With DFT-PBE, we obtain for BaCrSb₃ (Cmcm) a unit-cell volume (Z = 4) of 613.2 Å³.
With DFT-PBEsol, we obtain for SrIr₃Ga₂ (P6/mmm) a volume of the conventional unit cell of 104.9 Å³ and a number of atoms in the cell of 6.